First-principles data

At the PBEsol level, Ca2MgPAs (Cmc21) (ε_biax = +1.6% in the (010) plane) shows an E(ε) − E(0) of 3.677 meV per atom and a half-trace of the in-plane stress tensor (compression negative) of 1.514 GPa.

At the HSE06 level, InGa2NAs2 (Imm2) (shear strain of +1.12% between the [100] and [001] directions) shows an E(ε) − E(0) of 0.445 meV per atom and a shearing stress (τ) of 0.636 GPa.

At the SevenNet-l3i5 (machine-learned potential) level, Sc3RuCoGa4 (P-6) (ε_biax = -1.6% in the (0001) plane) shows an E(ε) − E(0) of 4.059 meV per atom and a half-trace of the in-plane stress tensor (compression negative) of -2.371 GPa.

According to r2SCAN, Ba3Zr2PbO9 (P-3m1) (ε_biax = -1.5% in the (0001) plane) has an E(ε) − E(0) of 6.185 meV per atom and a half-trace of the in-plane stress tensor (compression negative) of -4.433 GPa.